DFT results

crystal & symmetry & case & functional & result \\
\hline
LaPd9Cu3 & C2/m & - & r2SCAN meta-GGA & E$_f$ -0.3 eV per atom \\
Ga$_6$BAs$_7$ & R3m, no. 160 & - & MACE-MPA-0 (machine-learned potential) & E$_f$ -0.2 eV per atom \\
MnIrCoPb & F-43m & at 12 GPa & DFT-LDA & DOS near E$_F$ (about ±0.2 eV) 0.419 states/eV per atom; average Fermi velocity 4.354 10⁵ m/s; spin polarization near E$_F$ 20.50 %; maximum spin magnetic moment on a single atom 3.298 Bohr magnetons \\
CsNb(PO4)2 & C2/m & - & r2SCAN meta-GGA & electron DOS mass m$_{de}$ 2.5 m₀; effective density of states for electrons at T = 300 K 9.8e+19 cm⁻³; E$_{CB2}$ − E$_{CB1}$ 0.13 eV; effective mass of a hole (m*$_h$) 5.5 m₀; valence band DOS mass 8.3 m₀; valence band effective density of states N$_v$ at 300 K 6e+20 cm⁻³ \\
tetragonal magnesium orthotitanate & - & hydrogen interstitial defect & r2SCAN with HSE06 band edges & donor level (+1/0) above E$_v$ 3.97 eV; donor level (+1/0) below E$_c$ 1.26 eV \\
Pt-Pd-Sn compound Pt$_2$PdSn & P4/mmm, no. 123 & - & r2SCAN meta-GGA & width of the hyperbolic region 0.00 eV; average imaginary part of the interband relative permittivity (800–2500 nm) 28 \\
Tb-Ni-Ga-Al compound Tb$_2$Ni$_6$GaAl$_9$ & P6/mmm, no. 191 & - & r2SCAN meta-GGA & ρ(300 K) for 8 nm × 8 nm wire from r2SCAN 13.6 μΩ·cm \\
calcium manganese nickel arsenide CaMnNiAs$_2$ & I$\bar{4}$m2, no. 119 & - & r2SCAN meta-GGA & average atomic basin volume of calcium from Bader analysis 14.0 Å^3; average atomic basin volume of manganese from Bader analysis 12.4 Å^3; average atomic basin volume of nickel from Bader analysis 14.3 Å^3; average atomic basin volume of arsenic from Bader analysis 24.8 Å^3 \\